Calculated properties

## trigonal PdSeTe in P3m1
DFT-r2SCAN results
volume of the conventional unit cell (Z = 1): 67.63 Å³

## monoclinic MoNb3S8 in Cm
rev-vdW-DF2 results
cell volume V: 456.4 Å³
number of atoms in the cell: 24

## cubic BCu3La in Pm-3m
DFT-HSE06 results
unit cell volume: 77.41 Å³
number of formula units Z: 1

## Cd3Hg3SSe5 in Cm
DFT-r2SCAN results
conventional cell volume: 689.0 Å³
number of atoms in the cell: 24

## tetragonal AsNbSi in P4/nmm
DFT-r2SCAN results
volume of the unit cell (Z = 2): 97.20 Å³

## CrS in P63/mmc
MACE-MPA-0 (machine-learned potential) results
remark: not the ground state
unit-cell volume (Z = 2): 57.01 Å³

## Nb2CAs MAX phase in P63/mmc
B3LYP results
cell volume: 117.3 Å³
number of atoms in the cell: 8
volume per atom: 14.66 Å³

## cubic Cu3FeMnS4 in F-43m
DFT-r2SCAN results
unit cell volume (72 atoms): 1232 Å³

## ReWMoO9 in P2/m
DFT-PBE results
conventional cell volume (Z = 1): 182.5 Å³

## tetragonal Bi2LaPb in P4/mmm
r2SCAN+rVV10 results
unit cell volume: 122.9 Å³
number of formula units Z: 1
volume per atom: 30.73 Å³

## tetragonal CSi5Y8 in I-4
DFT-PBEsol results
conventional cell volume: 626.0 Å³
number of atoms in the cell: 28
volume per atom: 22.36 Å³

## orthorhombic ordered Zr0.25Ti0.5Hf0.25O2 in Cmmm
DFT-r2SCAN results
cell volume: 276.9 Å³
number of atoms in the cell: 24

## tetragonal Cd5Se8Tl2 in I-4m2
r2SCAN+rVV10 results
unit cell volume: 868.2 Å³
number of atoms in the cell: 30

## rhombohedral C12H18MoN6O3 in R-3
r2SCAN+rVV10 results
unit cell volume (hexagonal axes, 240 atoms): 2105 Å³

## CsSrSb in P63/mmc
DFT-HSE06 results
volume of the conventional unit cell: 236.7 Å³
number of formula units Z: 2

## triclinic CuPd2Zn in P-1
PET-MAD-S 1.6 (machine-learned potential) results
unit-cell volume (Z = 1): 54.90 Å³